- MnNi9Si2 [P4/mmm]: r2SCAN+SOC spin magnetisation 0.61 T
- Co<sub>2</sub>NiGa<sub>2</sub> [Cmcm, no. 63]: r2SCAN+SOC spin magnetisation 0.52 T